DFT results

DFT (r2SCAN) predicts that CuRuZn4 (space group C2/m) has a convex hull distance ΔE_hull of 55 meV per atom, a cohesive energy per atom of 2.78 eV per atom, a total DOS at the Fermi energy of 0.25 per eV per atom, a band-structure Sommerfeld coefficient γ_band of 3.54 mJ/(mol K²) and a crystallographic density Dx of 8.93 g cm⁻³.
DFT (r2SCAN) predicts that AgHf4In (space group Cmmm) has a convex hull distance ΔE_hull of 26 meV per atom, a cohesive energy per atom of 5.26 eV per atom, a total DOS at the Fermi energy of 0.68 per eV per atom, a band-structure Sommerfeld coefficient γ_band of 9.60 mJ/(mol K²), a crystallographic density Dx of 12.25 g cm⁻³ and a formation energy with SOC of -0.135 eV per atom.
r²SCAN+rVV10 gives ordered Y2Te2.5Se0.5 (space group C2/m) a convex hull distance ΔE_hull of 96 meV per atom, a cohesive energy per atom of 4.93 eV per atom, a total DOS at the Fermi energy of 0.06 per eV per atom, a band-structure Sommerfeld coefficient γ_band of 0.70 mJ/(mol K²), a crystallographic density Dx of 5.34 g cm⁻³ and a formation energy with SOC of -1.667 eV per atom.
DFT (r2SCAN) gives Ba2In5Mg3 (space group P-4m2) a convex hull distance ΔE_hull of 0.0 meV per atom, a cohesive energy per atom of 2.58 eV per atom, a total DOS at the Fermi energy of 0.39 per eV per atom, a band-structure Sommerfeld coefficient γ_band of 9.3 mJ/(mol K²) and a crystallographic density Dx of 5.15 g cm⁻³.